Calculated properties

| crystal | symmetry | method | result |
|---|---|---|---|
| Ti3TaN | Pm-3m | LDA | volume of the unit cell (Z = 1) 68.67 Å³ |
| Rb2ZrCl2I4 | C2/m | r2SCAN+rVV10 | unit-cell volume 662.5 Å³; number of atoms in the cell 18; volume per atom 36.81 Å³ |
| tetragonal CoCuSn4 | P4/mmm, #123 | PBEsol | conventional cell volume 121.6 Å³; number of formula units Z 1 |
| orthorhombic Ta2NiOs2Rh | Pmma, #51 | PBEsol | cell volume (Z = 2) 172.4 Å³ |
| trigonal Pb5SnTe6 | P-3m1, #164 | r2SCAN | volume of the conventional unit cell 413.8 Å³; number of formula units Z 1; volume per atom 34.48 Å³ |
| HfTiO4 | I-4m2 | PBE | cell volume (12 atoms) 155.2 Å³ |
| Na3BS3 | C2/c | r2SCAN+rVV10 | conventional cell volume (28 atoms) 559.4 Å³ |
| cubic NbAl | Fd-3m, #227 | vdW-DF2 | conventional cell volume 281.6 Å³; number of formula units Z 8; volume per atom 17.60 Å³ |